First-principles data

Formula	Space group	Case	Theory	Remark	Result	experiment
cubic La₇Zn	Fm3̄m	-	r²SCAN	-	Zn-site Vzz 0.00 ×10²¹ V/m²	-
hexagonal Ac₂CoSi	P6̄m2	-	r2SCAN+rVV10	-	calculated bandgap energy 0.00 eV	-
monoclinic Sr₂PdIn₂	C2/m	-	r²SCAN	-	Im ε_inter at ħω = 0.5 eV 67; Im ε_inter at ħω = 0.75 eV 41; Im ε_inter at ħω = 1 eV 31; Im ε_inter at ħω = 1.25 eV 21; Im ε_inter at ħω = 1.5 eV 18; Im ε_inter at ħω = 2 eV 13	-
trigonal Zr₃RuZn₂	P3̄m1	-	r²SCAN	-	volume-specific absorption cross-section σ_abs/V of a small sphere in H₂O (400–700 nm) 14 μm²/μm³; volume-specific absorption cross-section σ_abs/V of a small sphere in H₂O (700–1350 nm) 3.7 μm²/μm³	-
orthorhombic Rb₂CaBrClI₂	Immm	-	HSE06	-	calculated bandgap energy 4.99 eV	-
hexagonal RbMgCl₃	P6₃/mmc	-	r2SCAN+rVV10	-	distance to the convex hull 0.0 meV atom⁻¹; cohesive energy per atom 3.62 eV/atom; density ρ 2.84 g/cm³	RbMgCl3 (6H, P63/mmc): density 2.77 g/cm³ (single crystal)
CaF2	Fm-3m	Y on Ca's site next to interstitial F	HSE06	the host may rearrange around Y_Ca–F_i(-2); the host may rearrange around Y_Ca(-1)	Eb (Y(Ca)′ + Fᵢ′ -> (Y(Ca)-Fᵢ)′′, positive means attraction) -0.16 eV	-
SrCa6Rh	C2/c	-	r²SCAN	-	shear modulus of elasticity 10.2 GPa; modulus of elasticity in tension 25.4 GPa; Poisson ratio (ν) 0.25; density ρ 2.22 g/cm³; B 16.9 GPa; A^U 0.30	-
orthorhombic TiMo₅	Cmmm	-	HSE06	-	formation energy -0.09 eV/atom	-
triclinic Lu₅GaS₉	P1̄	point defect Hᵢ	HSE06	-	trap level Et − Ev (+/-) 2.09 eV; trap depth Ec − Et (+/-) 0.67 eV	-
LiTiTe2	P-3m1	-	HSE06	-	lowest q = 0 optical phonon frequency ν_opt (minus sign if imaginary) 100.1 cm-1	-
YScO3	Ibca	-	r2SCAN shifted to the HSE06 gap	-	RI (long-wavelength limit) 1.94; electronic dielectric constant 3.76; optical constant n at 589 nm 1.97; Δn (long-wavelength limit) 0.012; optical anisotropy Δn (589 nm) 0.013; Abbe's number 40	-